Calculated properties

Mg2SnSiN4 (I-4) by PBEsol -> cell volume V 195.3 Å³, number of formula units Z 2, volume per atom 12.20 Å³
Fr6H2BrF3 (Cm) by PET-MAD-S 1.6 (machine-learned potential) -> unit cell volume 799.3 Å³, number of formula units Z 2
Zr6IrSb2 (P-62m) by PBEsol -> volume of the conventional unit cell (9 atoms) 191.0 Å³
Ti2NbHfSi4 (Pmmm) by r2SCAN -> unit-cell volume 124.4 Å³, number of atoms in the cell 8
LaFe3O6 (C2/m) by r2SCAN+U -> unit-cell volume (Z = 2) 267.0 Å³, volume per atom 13.35 Å³
TlZnRhSe3 (R3m) by r2SCAN -> unit cell volume (hexagonal axes, 18 atoms) 412.9 Å³
barium trisulfide (C2/m) by HSE06 -> unit cell volume 197.5 Å³, number of formula units Z 2, volume per atom 24.69 Å³
Mn2RhAuSb2 (P-4m2) by BEEF-vdW -> volume of the conventional unit cell (Z = 1) 126.3 Å³
RbAu4Ge4 (I4/m) by r2SCAN -> conventional cell volume (Z = 2) 416.7 Å³, volume per atom 23.15 Å³
MgNiO2 (P4/mmm) by PBEsol -> volume of the unit cell 35.48 Å³, number of formula units Z 1
SnZrS2 (R-3m) by LDA -> volume of the unit cell (hexagonal axes) 254.3 Å³, number of formula units Z 3
KBaCuO3 (Pbca) by r2SCAN+U -> unit cell volume 867.4 Å³, number of formula units Z 8, volume per atom 18.07 Å³